Computed values

According to r2SCAN, AlHf₄N₃ (P6₃/mmc) (face: (0 0 1), rich: N) has a surface energy of the lowest termination of (001) at the N-rich limit of 2.24 J/m² and a work function of the lowest termination of (001) at the N-rich limit of 4.09 eV.